DFT results

Within r²SCAN, Cd2GeSiO6 (space group R3) is found to have a conventional cell volume (hexagonal axes, 30 atoms) of 324.9 Å³.